1. Mg2Al3GaO8 [R-3m]: DFT-HSE06 unit-cell volume (hexagonal axes) 405.1 Å³, number of atoms in the cell 42, volume per atom 9.645 Å³